DFT results

r2SCAN+rVV10 gives Sn2SrICl5 (Ama2, orthorhombic) a density of 4.11 g/cm³ and a cohesive energy of the solid of 3.54 eV atom⁻¹.
DFT-PBE gives Rh4YCa (F-43m, cubic) a density of 8.34 g/cm³, an E_hull (compound itself excluded from the hull) of -18 meV per atom, a cohesive energy of the solid of 5.42 eV atom⁻¹ and a D(E_F) of 0.75 per eV per atom.
DFT (r2SCAN) predicts that Li4NaSb (P-3m1, trigonal) (NM calculation) has a density of 2.34 g/cm³, a cohesive energy of the solid of 2.06 eV atom⁻¹ and a D(E_F) of 0.102 per eV per atom.
r2SCAN+rVV10 gives AlYTe (P4/nmm, tetragonal) a density of 5.14 g/cm³, an E_hull (compound itself excluded from the hull) of 288 meV per atom, a cohesive energy of the solid of 4.39 eV atom⁻¹ and a D(E_F) of 0.45 per eV per atom.
DFT-PBEsol predicts that strontium hexafluorotitanate (R-3m, rhombohedral) has a density of 4.03 g/cm³.
Measurements on YVO4 (I41/amd) find a density of 4.22 g/cm³ (298 K). DFT (r2SCAN) gives wakefieldite (yttrium orthovanadate) a density of 4.24 g/cm³, an E_hull (compound itself excluded from the hull) of -203 meV per atom and a cohesive energy of the solid of 6.64 eV atom⁻¹.
DFT-PBE gives Rb2YIO6 (Fm-3m) a density of 5.39 g/cm³ and a cohesive energy of the solid of 4.19 eV atom⁻¹.
r2SCAN+rVV10 predicts that Bi2Au3Rb2Cs (P63/mmc, hexagonal) has a density of 7.81 g/cm³, an E_hull (compound itself excluded from the hull) of 73 meV per atom and a cohesive energy of the solid of 2.73 eV atom⁻¹.
DFT (r2SCAN) gives Hf2BN (R-3m, rhombohedral) a density of 12.79 g/cm³, an E_hull (compound itself excluded from the hull) of 38 meV per atom, a cohesive energy of the solid of 7.29 eV atom⁻¹ and a D(E_F) of 0.24 per eV per atom.
DFT (r2SCAN) predicts that PtIrCaB2 (F222, orthorhombic) has a density of 10.00 g/cm³, a cohesive energy of the solid of 6.16 eV atom⁻¹ and a D(E_F) of 0.33 per eV per atom.
DFT (r2SCAN) predicts that Fe2CeB2C (I4/mmm, tetragonal) (NM calculation) has a density of 7.16 g/cm³, a cohesive energy of the solid of 5.68 eV atom⁻¹ and a D(E_F) of 0.909 per eV per atom.
r2SCAN+U predicts that Ni8O9 (P-1, triclinic) has a density of 6.35 g/cm³ and a D(E_F) of 0.344 per eV per atom.
r2SCAN+rVV10 gives GaCr2Y (Fm-3m, cubic) a density of 6.05 g/cm³, an E_hull (compound itself excluded from the hull) of 204 meV per atom and a cohesive energy of the solid of 3.90 eV atom⁻¹.
DFT (r2SCAN) predicts that La2ScGa3 (P63/mmc) has a density of 6.26 g/cm³, a cohesive energy of the solid of 4.05 eV atom⁻¹ and a D(E_F) of 0.397 per eV per atom.
DFT (r2SCAN) gives Bi2Ni3Y3Sb (P3m1, trigonal) a density of 8.26 g/cm³, an E_hull (compound itself excluded from the hull) of 1 meV per atom and a cohesive energy of the solid of 4.55 eV atom⁻¹.
r2SCAN+rVV10 gives BSeBr (Pnma, orthorhombic) a density of 3.65 g/cm³, an E_hull (compound itself excluded from the hull) of 60 meV per atom and a cohesive energy of the solid of 3.79 eV atom⁻¹.
DFT (r2SCAN) predicts that Zn3CuNiSb3 (P3m1, trigonal) has a density of 7.05 g/cm³, an E_hull (compound itself excluded from the hull) of 48 meV per atom, a cohesive energy of the solid of 2.68 eV atom⁻¹ and a D(E_F) of 0.37 per eV per atom.
r2SCAN+rVV10 predicts that potassium plumbate (C2/m, monoclinic) has a density of 5.75 g/cm³, an E_hull (compound itself excluded from the hull) of -85 meV per atom and a cohesive energy of the solid of 3.71 eV atom⁻¹.
r2SCAN+rVV10 predicts that ZnSe6 (C2, monoclinic) has a density of 5.26 g/cm³ and a cohesive energy of the solid of 2.71 eV atom⁻¹.
r2SCAN+U gives PuCrBa2O6 (Fm-3m, cubic) a density of 7.78 g/cm³ and an E_hull (compound itself excluded from the hull) of -32 meV per atom.
r2SCAN+rVV10 predicts that Re3Se4Cl (P-1, triclinic) has a density of 8.49 g/cm³ and a cohesive energy of the solid of 5.09 eV atom⁻¹.
DFT (r2SCAN) gives InTa3 (Pm-3n, cubic) a density of 14.68 g/cm³, a cohesive energy of the solid of 6.49 eV atom⁻¹ and a D(E_F) of 1.60 per eV per atom.
DFT (r2SCAN) predicts that ReGd2C2 (Pnma, orthorhombic) has a density of 10.20 g/cm³ and a cohesive energy of the solid of 6.63 eV atom⁻¹.
DFT (r2SCAN) predicts that W9Nb (P4/mmm, tetragonal) has a density of 18.04 g/cm³, an E_hull (compound itself excluded from the hull) of 6 meV per atom, a cohesive energy of the solid of 7.83 eV atom⁻¹ and a D(E_F) of 0.40 per eV per atom.